{"compound": "lead dihydride", "space_group": "P4₂/mnm", "method": "PBEsol", "wavenumber of the lowest-lying optical phonon at the Brillouin zone centre (negative if imaginary) [cm-1]": -447.2}
{"compound": "CdIn₂", "space_group": "Fm3̄m", "method": "r2SCAN", "wavenumber of the lowest-lying optical phonon at the Brillouin zone centre (negative if imaginary) [cm-1]": 84.95}